Simulation summary

r²SCAN run on hafnium molybdenum nitride Hf3MoN6 (#36) finished: unit cell volume (40 atoms) = 484.4 Å³
r²SCAN run on MgZn3Se3Te (P3m1) finished: unit cell volume = 200.7 Å³, number of formula units Z = 1
PET-OMat-S+D3(BJ) (machine-learned potential) run on Mg2 N4 Si1 Sn1 (#82) finished: unit cell volume (16 atoms) = 195.3 Å³
r²SCAN run on lithium iridium phosphide LiIrP (#129) finished: unit cell volume (Z = 2) = 90.66 Å³, volume per atom = 15.11 Å³
r²SCAN run on Ta5NbRu6 (Immm) finished: unit cell volume (24 atoms) = 377.5 Å³, volume per atom = 15.73 Å³
GGA-PBEsol run on Br1 O3 Tl1 (#160) finished: unit cell volume (hexagonal axes, 15 atoms) = 261.0 Å³
r²SCAN run on K5 O1 Rb1 Te2 (#107) finished: unit cell volume (18 atoms) = 621.2 Å³, volume per atom = 34.51 Å³
r2SCAN+D3(BJ) run on B1 Ba1 Na1 O3 (#12) finished: volume of the unit cell = 318.4 Å³, number of formula units Z = 4
r²SCAN run on Ag2 Cd1 Ge1 S2 Te2 (#42) finished: cell volume V = 875.4 Å³, number of atoms in the cell = 32
r²SCAN run on Ge1 O3 Rb2 Sn1 (#198) finished: volume of the conventional unit cell = 611.0 Å³, number of formula units Z = 4, volume per atom = 21.82 Å³
optB86b-vdW run on Br1 I1 In2 (#51) finished: volume of the unit cell = 273.8 Å³, number of formula units Z = 2
MS0 run on potassium gold chloride KAuCl2 (#194) finished: conventional cell volume = 306.5 Å³, number of formula units Z = 2
GGA-PBEsol run on calcium tin telluride CaSn2Te3 (#71) (remark: doubtful: it relaxed to a cell whose proportions differ from the given one's by over 8%) finished: cell volume V = 377.4 Å³, number of formula units Z = 2
GGA-PBEsol run on lutetium gallium aluminum nitride Lu3Ga2Al2N7 (#160) finished: cell volume V (hexagonal axes, Z = 3) = 448.6 Å³
r2SCAN+rVV10 run on Pt2SeS3 (C2/m) finished: unit cell volume = 496.6 Å³, number of formula units Z = 4
AM05 run on rubidium zinc selenide Rb2ZnSe2 (#72) finished: unit cell volume (20 atoms) = 648.9 Å³